Computed values

Zr2TiNb2N5 in I4mm, (110) surface, 8.8 Å film
functional: PBEsol
E_vac − EF: 2.72 eV

InTe in R3m
functional: r2SCAN+rVV10
rms atomic displacement of indium per Cartesian direction at 0 K: 0.045 angstrom
rms atomic displacement of tellurium per Cartesian direction at 0 K: 0.043 angstrom

CrSnSe2 in P21/m, recoil-free γ-ray resonance absorption by tin-119
functional: r2SCAN+rVV10
chemical isomer shift of tin relative to SnO2 or CaSnO3: 3.09 mm/s
Sn Mössbauer ΔEQ: -0.66 mm/s
EFG tensor eigenvalue Vzz for Sn: 7.96 ×10²¹ V/m²
EFG asymmetry (Sn): 0.17

Y3Al4Sn2 in C2/m
functional: r2SCAN
DOS at the Fermi level: 0.34 per eV per atom

TlV2WO8 in C2/m
functional: r2SCAN+U
calculated total gap width in the non-metallic spin channel: 2.97 eV

ScPt5Sb in P4/mmm, +2.4% uniaxial strain along [100]
functional: r2SCAN
cell parameter along the c axis: 7.412 angstrom
volumetric mass density: 15.55 g cm⁻³
avg. NN distance rNN: 2.713 angstrom
d_min(Sc–first shell): 2.791 angstrom
longest Sc–neighbour distance in the first coordination sphere: 2.869 angstrom
average transverse strain: -0.813 %

ZrAl3-type Pd3In in I4/mmm
functional: r2SCAN
median phonon energy weighted by contribution to the resistivity at 77 K: 12 meV

CuSi2O5 in Pmma
functional: r2SCAN+U
heat of formation: -2.48 eV per atom